[r2SCAN+U] β-Fe2Mo3O12: vibrational free energy (50 K) = 71 meV/atom, vibrational free energy (100 K) = 69 meV/atom, vibrational free energy (200 K) = 58 meV/atom, vibrational free energy (298 K) = 39 meV/atom, vibrational free energy (600 K) = -53 meV/atom, vibrational free energy (1000 K) = -229 meV/atom
[r2SCAN] CuInGeS4 (I-4): vibrational free energy (50 K) = 39 meV/atom, vibrational free energy (100 K) = 35 meV/atom, vibrational free energy (200 K) = 17 meV/atom, vibrational free energy (298 K) = -10 meV/atom, vibrational free energy (600 K) = -135 meV/atom, vibrational free energy (1000 K) = -359 meV/atom
[r2SCAN] ZnTe6O13 (R-3): vibrational free energy (50 K) = 60 meV/atom, vibrational free energy (100 K) = 57 meV/atom, vibrational free energy (200 K) = 45 meV/atom, vibrational free energy (298 K) = 25 meV/atom, vibrational free energy (600 K) = -75 meV/atom, vibrational free energy (1000 K) = -263 meV/atom